Computed values

Mo$_3$MnK$_4$O$_{12}$ in P-1, No. 2; r2SCAN+U; elastic modulus c$_{45}$: 0.4 GPa; elastic modulus c$_{46}$: -0.8 GPa; elastic modulus c$_{56}$: 1.1 GPa